1. PtCo4Ni3 [P3m1]: PET-OMat-S (machine-learned potential) elastic stiffness coefficient c44 70.12 GPa, Hill-averaged Poisson ratio 0.304, polycrystalline P-wave velocity 5.492 km s⁻¹, shear sound speed (polycrystalline) 2.914 km s⁻¹, Debye temperature ΘD from the average sound velocity 427.6 K
2. NaAcH₂F₆ [C2/c]: r2SCAN meta-GGA minimum hydrogen–fluorine bond distance d_min 1.08 angstrom, minimum sodium–fluorine bond distance d_min 2.23 angstrom, minimum actinium–fluorine bond distance d_min 2.52 angstrom
3. Ba₃Ir₄Zn₂ [C2/m]: r2SCAN meta-GGA logarithmic volume derivative of the magnetic moment 4.15, bulk modulus (K) 76.6 GPa
4. a-GeSiTe (atomic ratio Ge:Si:Te = 10:37:53): r2SCAN+rVV10 (remark: a learned potential made the glass) harmonic lattice specific heat CV at 500 K 0.283 J/(g K), harmonic lattice specific heat CV at 600 K 0.286 J/(g K)
5. C₂₀H₂₈Na₂O₂₆Zn [C2/m]: r2SCAN+rVV10 distance to the convex hull 89 meV per atom, E_coh 4.78 eV per atom, density ρ 1.87 g/cc
6. Ti₃Ni₂Pt [P2/m]: r2SCAN meta-GGA (remark: metallic, and in good metals electrons carry most of the heat) B/G ratio 3.08, longitudinal elastic wave velocity (vl) 5.32 km s⁻¹, transverse sound velocity 2.53 km s⁻¹, average sound velocity 2.85 km s⁻¹, TD 351 K, κ_min 0.99 W/(m·K)
7. BaCd₂SbAs [P3m1]: r2SCAN+rVV10 imaginary part of the dielectric constant due to interband transitions at 3 eV 17, imaginary part of the dielectric constant due to interband transitions at 5 eV 9.1
8. Li₂HfO₃ (lithium metahafnate) [C2/c], Li interstitial: r2SCAN with HSE06 band edges (remark: further charges may be stable) zero-phonon line (ZPL) for hole capture at q = 0 5.48 eV, structural relaxation energy after a defect of charge 0 captures a hole 1.36 eV, average phonon energy ⟨ħω⟩ for hole trapping at a defect of charge 0 63 meV, lower limit on the Huang–Rhys factor for hole capture by a center of charge 0 21.6, ΔEb (classical, nonradiative hole capture, q = 0) 3.13 eV, vertical emission energy for radiative hole capture by the 0 state 4.12 eV
9. Ti₅Co₇ [P3̄m1]: r2SCAN meta-GGA bulk modulus B0 163 GPa
10. crystalline Nb₃YC₄/amorphous HfSiO₄ interface: r2SCAN meta-GGA (remark: a learned potential made the glass) Φm,vac (separated metal slab) 3.131 eV, work of adhesion Wad for rigid separation 1.306 J/m2
11. Sc₄Co₂CuGa [R3̄m]: r2SCAN meta-GGA absorption cross section per particle volume (C_abs/V) for a small sphere immersed in water, 400 to 700 nm 17 μm²/μm³, absorption cross section per particle volume (C_abs/V) for a small sphere immersed in water, 700 to 1350 nm 8.6 μm²/μm³
12. bixbyite indium sesquioxide [Ia3̄]: r2SCAN shifted to the HSE06 gap long-wavelength refractive index 1.99, high-frequency relative permittivity 3.96, 589 nm refractive index 2.05, direct optical absorption onset E_onset at 1 μm⁻¹ 3.35 eV, calculated excess of the optical onset over the energy gap 0.76 eV, direct optical absorption onset E_onset at 10 μm⁻¹ 3.87 eV [lab value: refractive index 1.95 (at 1250 nm), electronic permittivity 4.6 (bixbyite)]
13. Sc₂RuGa [P4/mmm]: r2SCAN meta-GGA wavelength of the reflectance dip 450 nm, reflectivity at the dip wavelength 46 %
14. NbBO₄ (100) with a PtSe₂ (0001) overlayer: r2SCAN+rVV10 minimum atom–atom distance between film and substrate 3.08 angstrom, interface dipole (ID) -0.10 eV
15. FeCrF₆ [R3̄]: r2SCAN+U opposite-spin valence band edge below the VBM 1.53 eV, conduction band edge splitting ΔEc between spin channels 2.51 eV
16. La3BiO6 [I213]: HSE06 hybrid DFT calculated direct gap Eg^dir 3.88 eV, calculated E_gap with SO coupling 3.55 eV